Simulation summary

| crystal | space group | functional | calculated Eg [eV] |
|---|---|---|---|
| Al3B2NAs4 | R3m | HSE06 | 0.00 |